Calculated properties

formula  space group  method  remark  ΔH_f [eV atom⁻¹]  observed
orthorhombic Ni-Rh-Al compound Ni₃Rh₃Al₂  Pmmm  HSE  doubtful  -0.71  -
KH3Se2O6  Pbcn  optB88-vdW  -  -1.13  formation enthalpy -1329.1 kJ/mol (polycrystal, 298.15 K, solution calorimetry)
Ag4AlSn  P4/mmm  r²SCAN  -  0.04  -
tetragonal Fr₂CaBr₂Cl₂  I4/mmm  r²SCAN+rVV10  -  -2.38  -